Formula  Symmetry  Theory  Absorption cross section per particle volume (C_abs/V) for a small sphere immersed in water, 400 to 700 nm [μm²/μm³]  Absorption cross section per particle volume (C_abs/V) for a small sphere immersed in water, 700 to 1350 nm [μm²/μm³]
CaRhSn5  P4/mmm  r2SCAN meta-GGA  13  3.5
Pt2CuZn  Fm-3m  r2SCAN meta-GGA  18  4.7
LiThPt2Ga2  P-3m1, No. 164  r2SCAN meta-GGA  23  4.6
TaNbPt2  Cmmm, No. 65  r2SCAN meta-GGA  13  4.3
NiAgZn6  P4/mmm, No. 123  r2SCAN meta-GGA  14  3.7
YScSeS  R3m, No. 160  r2SCAN meta-GGA  32  6.4
YPtAg  P-1, No. 2  r2SCAN meta-GGA  17  7.0
CaY2Al6  P6/mmm, No. 191  r2SCAN meta-GGA  13  6.1